Computed values

Cs3 Tl5 (R3m, #160) by r2SCAN+rVV10 => Drude plasma energy (maximum over directions) 1.64 eV, plasma frequency anisotropy ω$_{p}$,max/ω$_{p}$,mid 1.0
L12-ordered CuAu$_{3}$ by PET-OMAD-S (machine-learned potential) (remark: without LO-TO splitting) => highest-frequency Γ mode without LO–TO splitting 163 1/cm